With r2SCAN+rVV10, we obtain for Ta4InTe6Se2 in #44 a 5s orbital population per In atom (occupied states) of 1.1, a mean energy of the filled indium 5s states measured from the valence band edge of -6.74 eV, a 5p orbital population per In atom (occupied states) of 1.8, a 5d orbital population per Ta atom (occupied states) of 4.0, a mean energy of the filled tantalum 5d states measured from the valence band edge of -2.44 eV and a 5s orbital population per Te atom (occupied states) of 1.7.

With r2SCAN+U+rVV10, we obtain for Mn5Te4O12Cl2 in #14 an absolute difference between majority- and minority-spin VBM energies of 0.32 eV and an opposite-spin conduction band edge above the CBM of 0.01 eV.

Calculations on CrN2 (chromium nitride) in #187 with r2SCAN meta-GGA yield an effective mass of holes in the a–b plane of 0.78 m_0 and a mh* (∥ c) of 0.49 m_0.

Calculations on Sb on the Sn site in LiNbO3-type SnMgO3 (in the growth that favours it most) with r2SCAN with HSE06 band edges (remark: further charges may be stable) yield a formation energy at the VBM for charge state +1 of -3.18 eV and a formation energy at the VBM for charge state -1 of 5.48 eV.

Calculations on holes in K2PbBe2F8 (potassium lead beryllium fluoride) in #166 with r2SCAN + spin-orbit coupling (remark: The holes are so heavy that they may hop rather than move in bands, which the calculation assumes) yield a highest power factor normalised by the relaxation time at 300 K of 18 ×10¹⁰ W/(m K² s), a highest power factor normalised by the relaxation time at 600 K of 23 ×10¹⁰ W/(m K² s) and a highest power factor normalised by the relaxation time at 900 K of 23 ×10¹⁰ W/(m K² s).

With r2SCAN+rVV10 with HSE06 band edges, we obtain for Sr on Rb's site in RbTi2Br9 in P2/c (in equilibrium with the phases into which the crystal would decompose) (remark: further charges may be stable) a formation energy at the VBM for charge state +1 of -1.07 eV and a formation energy at the VBM for charge state 0 of 0.77 eV.

With r2SCAN meta-GGA, we obtain for the (150) surface plane of Pb5ZrTi4O15 (lead zirconium titanium oxide) in #35 a surface ionization potential of 5.58 eV.

With r2SCAN with hybrid band edges, we obtain for a Zn0.6Al0.4O1.2/GaN stack (remark: a learned potential made the glass; this method failed a lab check: barrier for electrons) a conduction band offset (Zn0.6Al0.4O1.2 minus GaN) of 0.53 eV.

Calculations on C12H12N2O16Yb2 in P-1 with r2SCAN+rVV10 yield a shortest H–O bond length of 0.97 Å, a shortest H–C bond length of 1.09 Å, a shortest C–O bond length of 1.25 Å, a shortest N–C bond length of 1.33 Å and a shortest Yb–O bond length of 2.22 Å.

With r2SCAN+rVV10, we obtain for TaRuS4 in Amm2 a volume per atom of 18.6 Å3/atom.

Calculations on Ca2EuSbO6 in Pc with r2SCAN meta-GGA yield an effective mass mn* for electrons 3° away from the c axis of 29 m_0 and an effective electron mass in the b direction of 42 m_0.

With r2SCAN+rVV10, we obtain for Sb(0001) on IrO2(110) (rutile structure) an interfacial spacing d of 1.32 Å.

With r2SCAN+rVV10 with HSE06 band edges, we obtain for a monoclinic ScTaO4(010)/rhombohedral InGaZnO4(11-20) stack a valence band discontinuity ΔEv (positive if higher in ScTaO4) of -0.432 eV and a conduction band discontinuity ΔEc (positive if higher in ScTaO4) of 2.37 eV.

Calculations on Ba2MgSi2O7 in P-421m with r2SCAN meta-GGA yield a mean vibrational wavenumber of the Ba sublattice of 106 1/cm, a mean vibrational wavenumber of the Mg sublattice of 349 1/cm, a mean vibrational wavenumber of the Si sublattice of 583 1/cm and a mean vibrational wavenumber of the O sublattice of 467 1/cm.

With r2SCAN meta-GGA, we obtain for intermetallic V5W11 in #123 a compression modulus of 284 GPa.

Calculations on FeAlW2O8 (iron aluminum tungsten oxide) in #2 with r2SCAN+U yield an energy above the convex hull of 74 meV atom⁻¹ and a density ρ of 7.69 g/cm³.